Computed values

Crystal	Space group	Functional	Remark	Magnetic moment [μB per formula unit]
tetragonal Zr$_{4}$O$_{5}$F	#111	r2SCAN meta-GGA	-	0.00
tetragonal FePt$_{2}$Zn	#123	r2SCAN meta-GGA	-	3.7
trigonal NaLu$_{2}$O$_{2}$N	#164	r2SCAN meta-GGA	-	0.00
tetragonal WO$_{2}$F	#123	r2SCAN meta-GGA	-	0.00
monoclinic KSb	#14	r²SCAN+rVV10	-	0.00
monoclinic Ho$_{2}$Ni$_{5}$B$_{4}$	#12	r2SCAN meta-GGA	4f moments left out	0.00
orthorhombic TaCoAu	#63	r2SCAN meta-GGA	-	0.00
tetragonal TaNb$_{2}$Au	#129	DFT (PBEsol)	-	0.00
Y3Fe4Al2	P-1	r2SCAN meta-GGA	-	0.00
rhombohedral Ca$_{3}$ScAl$_{8}$	#160	r2SCAN meta-GGA	-	0.00
Al2SeS2	Cc	r²SCAN+rVV10	-	0.00
HfSe2S	P21/m	r²SCAN+D4	-	0.00
orthorhombic ZnV$_{2}$O$_{4}$(OH)$_{2}$	#62	r2SCAN meta-GGA	the magnetic order is undecided	0.00
1T-VS$_{2}$	-	r²SCAN+rVV10	-	1.00
Cs2TlInS4	I-4	HSE06 hybrid DFT	-	0.00
cubic Cr$_{3}$Co	#223	rSCAN	-	2.61
cubic AuIn$_{5}$S$_{8}$	#216	r2SCAN meta-GGA	-	0.00
ScNiAl	Imma	r2SCAN meta-GGA	-	0.00
tetragonal Tl$_{6}$SeI$_{4}$	#128	r²SCAN+rVV10	-	0.00
trigonal Re$_{2}$SiO$_{6}$	#162	DFT (PBEsol)	-	0.00
MnAu4Zn3	P4/mmm	r²SCAN-L	not the ground state	4.12
orthorhombic Co$_{2}$Ru$_{5}$	#63	r2SCAN meta-GGA	the magnetic order is undecided	3.96
hexagonal LaPd$_{3}$Pb$_{2}$	#191	r2SCAN meta-GGA	-	0.00
monoclinic IrCo$_{7}$Ni$_{2}$	#12	DFT (PBEsol)	-	12.77
orthorhombic In$_{2}$Te$_{3}$	#44	r²SCAN+rVV10	-	0.00
K2SnAs2S6	P-3	r2SCAN meta-GGA	-	0.00
monoclinic Sc$_{2}$WC$_{2}$	#15	r2SCAN meta-GGA	-	0.00
rhombohedral Y$_{2}$Mn$_{5}$Co$_{12}$	#160	r2SCAN meta-GGA	-	36.89
tetragonal Hf$_{2}$FeCoSb$_{2}$	#122	DFT (PBE)	-	0.99
orthorhombic MgGeN$_{2}$	#33	r²SCAN+rVV10	-	0.00
cubic HfZrZn$_{6}$	#225	r2SCAN meta-GGA	-	0.00
Ba2ScHO3	I4mm	r2SCAN meta-GGA	-	0.00